DFT results

Ag$_3$LaP$_2$S$_8$ (space group No. 15), As$_{S}$ center, at (0.13, 0.05, 0.02), Wyckoff 8f, defect E$_{form}$ minimized over allowed chemical potentials
functional: r2SCAN with HSE06 band edges
formation energy with Fermi level at valence band top (charge 0): 1.02 eV
formation energy with Fermi level at valence band top (charge -1): 2.41 eV